{"compound": "Ac₂CuNiO₅", "space_group": "#65", "method": "r²SCAN", "unit-cell volume (Z = 4) [Å³]": 487.4}
{"compound": "trigonal tellurium", "method": "PBE", "volume of the conventional unit cell (3 atoms) [Å³]": 103.8}
{"compound": "Sc₄AlGaN₆", "space_group": "#129", "method": "PET-OMAD-S (machine-learned potential)", "unit cell volume (Z = 2) [Å³]": 251.9}
{"compound": "beta-silicon tetrabromide", "method": "r²SCAN+rVV10", "conventional cell volume [Å³]": 655.2, "number of formula units Z": 4, "volume per atom [Å³]": 32.76}
{"compound": "NbP2", "space_group": "C2/m", "method": "r²SCAN", "unit cell volume (Z = 4) [Å³]": 192.5, "volume per atom [Å³]": 16.05}
{"compound": "In₃GaP₄", "space_group": "#215", "method": "PET-MAD-S 1.6 (machine-learned potential)", "unit cell volume [Å³]": 194.0, "number of formula units Z": 1}
{"compound": "In₆N₅P", "space_group": "#8", "method": "GFN1-xTB (tight binding)", "unit-cell volume [Å³]": 451.6, "number of atoms in the cell": 24}
{"compound": "aluminum tetraoxycarbide", "space_group": "#36", "method": "PBE", "conventional cell volume [Å³]": 458.3, "number of atoms in the cell": 36}